Computed values

We ran r2SCAN+U on BaLa2VO5 [Immm] and found that its electron effective mass along [001] is 0.78 m_e, its electron m* (∥ b) is 1.1 m_e and its electron effective mass along the a axis is 2.5 m_e.
We ran MACE-MPA-0 (machine-learned potential) on intermetallic Hf2V3Pt [R-3m, rhombohedral] and found that its C44 is 58.45 GPa, its VRH Poisson's ratio is 0.362, its longitudinal sound speed in the polycrystalline material is 4.502 km/s, its S-wave velocity of the polycrystalline material is 2.094 km/s and its θD from the mean sound velocity is 276.1 K.